First-principles data

1. monoclinic Sr2UCu2S5 (C2/m): DFT-PBEsol distance from strontium to the closest atom in its first coordination shell 2.923 Å, d_max from Sr to its first coordination shell 3.548 Å